Computed values

Tm(NO3)3 (space group P21/c), (101) surface, ending in O (out of NO3) over O (out of NO), half a plane of O, N (out of NO), TmO, NO2 (out of NO3) and NO2 by r2SCAN+rVV10 (remark: 4f levels left out) → filled surface states above valence top 0.82 eV, empty surface states below conduction bottom 0.22 eV, tensile surface stress averaged over directions 0.4 N/m
alpha-quartz silicon(IV) oxide (space group P3₂21, trigonal), (Hf_Si + Ga_Si) complex by r²SCAN (remark: Ga_Si–Hf_Si(0) has rearranged away from the named sites) → binding energy (positive if they attract) (Ga_Si(0) + Hf_Si(0) → Ga_Si–Hf_Si(0)) 0.07 eV